DFT results

Crystal & Space group & Theory & Self-consistent anisotropy constant K in r2SCAN [MJ/m³] & Self-consistent anisotropy energy per magnetic atom in r2SCAN [meV] \\
\hline
LiCa3RuO6 & R-3c & r2SCAN with spin-orbit coupling, self-consistent & -0.14 & -0.116 \\